Compound	Symmetry	Method	Result
RuNi	P3m1, trigonal	MACE-MPA-0 (machine-learned potential)	unit cell volume 75.61 Å³; number of atoms in the cell 6
TiO2	P3121	Buckingham (force field)	cell volume 192.6 Å³; number of formula units Z 3; volume per atom 21.40 Å³
LiYF₂I₂	R3m, rhombohedral	optB88-vdW	unit cell volume (hexagonal axes) 467.0 Å³; number of atoms in the cell 18; volume per atom 25.94 Å³
LiAu₅O₈	P4̄m2, tetragonal	r2SCAN meta-GGA	volume of the conventional unit cell 182.3 Å³; number of atoms in the cell 14
EuTiO3	Pm-3m	RPBE	unit cell volume (5 atoms) 62.20 Å³
Sc₆Al₄N₃	P4/mmm, tetragonal	r2SCAN meta-GGA	unit cell volume (13 atoms) 200.2 Å³; volume per atom 15.40 Å³
KMgP	P4/nmm	r2SCAN meta-GGA	conventional cell volume (6 atoms) 149.6 Å³
Ca2Pb2AsP	P4mm	GGA-PBEsol	conventional cell volume 163.7 Å³; number of formula units Z 1
GaAlN₂	P3m1, trigonal	DFT-LDA	conventional cell volume 42.78 Å³; number of formula units Z 1; volume per atom 10.69 Å³
CoCu	R3̄m, rhombohedral	EAM (force field)	volume of the conventional unit cell (hexagonal axes, Z = 3) 68.64 Å³; volume per atom 11.44 Å³
NaBi	P4/mmm, tetragonal	GGA-PBEsol	unit cell volume 55.40 Å³; number of formula units Z 1
ZnSiN₂	P3m1, trigonal	HSE06 hybrid DFT	cell volume V (4 atoms) 43.52 Å³; volume per atom 10.88 Å³
Pd	Fm-3m	MACE-MPA-0 (machine-learned potential)	unit cell volume (4 atoms) 62.08 Å³
tetragonal PbTiO₃	P4mm, tetragonal	GGA-PBEsol	cell volume (5 atoms) 63.51 Å³; volume per atom 12.70 Å³
CuO	P4₂/mmc, tetragonal	GGA-PBE	cell volume 45.17 Å³; number of atoms in the cell 4
YMn₄Ag₃	P4/mmm, tetragonal	r2SCAN meta-GGA	volume of the unit cell (Z = 1) 142.1 Å³
Ca₂AuAg	P4/mmm, tetragonal	HSE06 hybrid DFT	unit cell volume 100.4 Å³; number of formula units Z 1
Cd₅ZnSe₆	P3̄m1, trigonal	PBE+D3	conventional cell volume (Z = 1) 269.6 Å³
YPdGa₂	Cmcm, orthorhombic	r2SCAN meta-GGA	volume of the unit cell 293.3 Å³; number of formula units Z 4
CrSeBr	I4₁md, tetragonal	r2SCAN meta-GGA	unit cell volume (24 atoms) 565.9 Å³; volume per atom 23.58 Å³
wurtzite-derived Zn₂PN₃	-	rev-vdW-DF2	volume of the unit cell 253.9 Å³; number of atoms in the cell 24
ordered Hf₀.₅Ti₀.₅O₂	I4₁md, tetragonal	r2SCAN meta-GGA	volume of the unit cell (24 atoms) 275.5 Å³
SrPdCu₄	F4̄3m, cubic	r2SCAN meta-GGA	conventional cell volume (24 atoms) 368.9 Å³; volume per atom 15.37 Å³
ordered Ta₀.₆Nb₀.₄N	Cm, monoclinic	GGA-PBEsol	volume of the conventional unit cell (20 atoms) 212.7 Å³; volume per atom 10.63 Å³